Computed values

Task: estimate the r2SCAN and r2SCAN+rVV10 result for PtGeS4 (space group C2/m).
Answer: frequency of the highest polar LO mode 354 cm-1

Task: estimate the a learned potential result for a-SiMgOxNy (Si:Mg = 79:21, O:N = 80:20).
Answer: mass per unit volume 2.551 g/cm3, number of atoms per unit volume 76.633 atoms/nm³ and average cation coordination number 4.136

Q: What does r2SCAN give for Cu₂ZrTeSeS (space group C2/m, #12)?
A: The mean atomic volume is 23.2 Å^3/atom.

Task: estimate the r2SCAN+U result for CoCmO₃ (space group R3̄c, #167).
Answer: conduction-band density-of-states effective mass 2.3 m₀, conduction-band effective DOS at room temperature 8.8e+19 cm^-3, energy separation to the next conduction band of the same spin 0.00 eV, hole mass 4.5 m₀, DOS effective mass m*_DOS (holes) 11 m₀ and valence band effective density of states N_v at room temperature 9.1e+20 cm^-3

Q: What does r2SCAN+rVV10 give for K₂Se₅S₄ (space group P1, #1)?
A: The Bader partial charge averaged over K sites is 0.84 e, the Bader partial charge averaged over Se sites is -0.15 e and the Bader partial charge averaged over S sites is -0.23 e.

Q: What does r2SCAN shifted to the HSE06 gap give for Rb6UMo4O18 (space group C2/c)?
A: The energy at which direct absorption first reaches 1 per micrometre is 4.95 eV, the computed absorption onset relative to the band gap is 0.45 eV, the energy at which direct absorption first reaches 10 per micrometre is 5.35 eV, the direct optical absorption coefficient α at λ = 589 nm is 0.00 per μm and the ideal solar cell efficiency for a 0.5 μm thick absorber with direct absorption only is 0.0 %.

Q: What does HSE06 give for RaNiH₆ (space group R3̄m, #166)?
A: The computed electronic band gap is 3.43 eV.

Task: estimate the PBEsol result for Cu2HgSnSe2STe (space group Cm).
Answer: mean atomic volume 24.5 Å^3/atom